First-principles data

## ScPS4 (space group P-1)
rVV10 results
volume of the conventional unit cell (12 atoms): 266.5 Å³